Computed values

Compound & Space group & System & Method & Calculated ε(lowest unoccupied) − ε(highest occupied) [eV] \\
\hline
In3AsSb2 & P3m1 & neutral Sb vacancy (site 1 of 4), 36-atom cell & HSE06 hybrid DFT & 0.000 \\
Hg$_{5}$Zn$_{2}$Se$_{2}$Te$_{5}$ & Cm & cadmium incorporated on the mercury sublattice (Cd$_\text{Hg}$) (site 5 of 5), 1 in 15 & PBEsol+D3(BJ) & 0.000 \\
Mg$_{2}$Cd$_{4}$HgSe$_{7}$ & R3m & arsenic incorporated on the selenium sublattice (As$_\text{Se}$) (site 3 of 7), 1 in 28 & sX-LDA & 0.000 \\
MoSSe & Pnnm & chlorine incorporated on the selenium sublattice (Cl$_\text{Se}$), 1 in 8 & HSE06+D3(BJ) & 0.000 \\